First-principles data

We ran Boltzmann equation in PET-MAD, on a structure that the potential relaxed and DFT didn't on Mg3SnAs2SeS (Pmm2, no. 25) (temperature: 300) and found that its average lattice thermal conductivity at room temperature from the Boltzmann transport equation with a machine-learned potential is 13.99 W/m-K, its phonon thermal conductivity in the direction of highest conductivity at room temperature from Boltzmann transport calculations with an ML potential is 17.80 W/m-K, its κ_L along the lowest-κ direction at room temperature (MLIP, BTE) is 7.77 W/m-K, its κ_L,max/κ_L,min at room temperature (MLIP, BTE) is 2.29, its mean phonon thermal conductivity κ_ph at room temperature for isotopically pure material (Boltzmann transport, machine-learned force field) is 14.73 W/m-K and its average fractional linewidth Γ/ω at room temperature from the phonon BTE with an ML potential is 0.61 %.